formula  symmetry  method  remark  result
ordered TiCoCuGa0.5Al0.5  P-4m2  r2SCAN  -  cell volume V (8 atoms) 101.4 Å³; volume per atom 12.68 Å³
YAl  Cmcm  HSE06  doubtful: it relaxed to a cell whose proportions differ from the given one's by over 8%  unit cell volume 199.6 Å³; number of formula units Z 4
vacancy-ordered double perovskite K2TiCl6  Fm-3m  MACE-MPA-0 (machine-learned potential)  -  unit-cell volume (Z = 4) 1041 Å³; volume per atom 28.93 Å³
Sc2Hf4Re9Al3  R-3m  r2SCAN  -  volume of the conventional unit cell (hexagonal axes) 913.7 Å³; number of atoms in the cell 54
CuIn  Imma  PBEsol  -  volume of the conventional unit cell (8 atoms) 137.4 Å³
Sr2ZrPbO6  R3  HSE06  -  cell volume (hexagonal axes) 425.8 Å³; number of atoms in the cell 30
RbUTeSe  R-3m  PBE  -  conventional cell volume (hexagonal axes, 24 atoms) 832.1 Å³
PbFCl-type BaFBr  -  PET-OMat-S+D3(BJ) (machine-learned potential)  -  unit cell volume (Z = 2) 153.6 Å³
ordered BeSe0.25Te0.75  P-4m2  HSE06  -  cell volume V (8 atoms) 167.4 Å³
NaTaO3  R3c  SCAN  -  unit-cell volume (hexagonal axes, 30 atoms) 352.8 Å³
NiSnGe  F-43m  HSE06  -  unit cell volume 211.6 Å³; number of atoms in the cell 12; volume per atom 17.64 Å³
Cu6FeO8  Fm-3m  r2SCAN+U+rVV10  -  volume of the conventional unit cell 737.4 Å³; number of atoms in the cell 60
Be2RuH6  Fm-3m  PET-OMAD-S (machine-learned potential)  -  volume of the conventional unit cell (36 atoms) 210.1 Å³
MnW3B8  Fmmm  r2SCAN  not the ground state  volume of the conventional unit cell (48 atoms) 416.2 Å³
CdHfO3  I4/mcm  optPBE-vdW  -  unit cell volume 262.2 Å³; number of atoms in the cell 20; volume per atom 13.11 Å³
Rb2In2SnO6  C2/m  r2SCAN  -  unit-cell volume (22 atoms) 361.5 Å³
Sc3Pt2Zn  P4/mmm  PBEsol  -  unit cell volume 104.8 Å³; number of formula units Z 1
Ca2BiSbO6  C2/m  SevenNet-0+D3(BJ) (machine-learned potential)  -  volume of the unit cell 280.9 Å³; number of formula units Z 2; volume per atom 14.04 Å³
AlFeO3  R3c  CHGNet 0.3.0 (machine-learned potential)  not the ground state  unit cell volume (hexagonal axes) 288.3 Å³; number of atoms in the cell 30
CuAlO2  R-3m  PBEsol  -  cell volume V (hexagonal axes, 12 atoms) 110.6 Å³
Al3As2Sb  I-4m2  PET-OMAD-S (machine-learned potential)  -  cell volume 298.3 Å³; number of atoms in the cell 12
NbMo2C2N  Amm2  r2SCAN  -  unit-cell volume 126.6 Å³; number of atoms in the cell 12
TiNbF6  Fm-3m  WC  -  conventional cell volume 517.5 Å³; number of formula units Z 4
RbCa2Ta3O10  P4/mmm  r2SCAN  -  conventional cell volume 230.1 Å³; number of formula units Z 1; volume per atom 14.38 Å³
Ga2SeS  R3m  MACE-MPA-0+D3(BJ) (machine-learned potential)  -  cell volume (hexagonal axes) 284.4 Å³; number of formula units Z 3
FeRhO3  P6_3/mmc  r2SCAN+U  -  unit-cell volume 106.8 Å³; number of atoms in the cell 10
Co2Ag3Ru  P2/m  PBEsol  -  conventional cell volume 84.96 Å³; number of atoms in the cell 6
ordered Cs2I0.5Cl0.5  R-3m  vdW-DF3-opt2  -  cell volume V (hexagonal axes) 1196 Å³; number of atoms in the cell 18
AlVC2  P3m1  PBEsol  -  volume of the conventional unit cell (12 atoms) 125.8 Å³
Ho2CCl2  R-3m  rev-vdW-DF2  -  cell volume V (hexagonal axes, Z = 3) 318.0 Å³; volume per atom 21.20 Å³
WMoPt2  P4/mmm  r2SCAN  -  cell volume 61.09 Å³; number of formula units Z 1
ordered In0.25Al0.125Ga0.625Te0.5S0.5  Cm  rVV10  -  cell volume V 895.9 Å³; number of atoms in the cell 32